{"formula": "CeY2S5", "sg": "Cmcm", "xc": "r2SCAN+rVV10", "energy above the convex hull [meV/atom]": 114, "cohesive energy [eV/atom]": 5.73, "mass density [g/cm³]": 3.47}
{"formula": "LaMg2Cu2", "sg": "C2/m", "xc": "r²SCAN", "hyperbolic bandwidth [eV]": 0.00, "mean interband ε″ (800–2500 nm)": 41}
{"formula": "SrRu2O6", "sg": "P-31m", "case": "start: r²SCAN", "xc": "DFT (r2SCAN)", "r²SCAN bandgap before the G₀W₀ correction [eV]": 1.06}
{"formula": "Nb6MoRh", "sg": "Cmmm", "xc": "PET-MAD-S 1.6 (machine-learned potential)", "lowest Γ-point phonon frequency excluding acoustic modes (imaginary reported as negative) [cm^-1]": 133.1}